Calculated properties

crystal  space group  system  method  remark  result
BaSi4O9  P-6c2  point defect C_O, 6k site at (0.4, 0.26, 0.25)  r²SCAN with HSE06 band edges  further charges may be stable  ε(3+/4+) − E_v 1.26 eV; E_c − ε(3+/4+) 4.93 eV; ε(2+/3+) − E_v 1.78 eV; E_c − ε(2+/3+) 4.41 eV; ε(0/2+) − E_v 1.85 eV; E_c − ε(0/2+) 4.34 eV
gamma-Ge3N4  -  point defect V_N  r²SCAN with HSE06 band edges  -  ε(-/0) − E_v 3.02 eV; E_c − ε(-/0) 0.42 eV